Calculated properties

crystal; symmetry; functional; enthalpy of formation [eV per atom]
Ca-Ag-Au-Al compound Ca2Ag3AuAl4; P-4m2, No. 115; r2SCAN; -0.34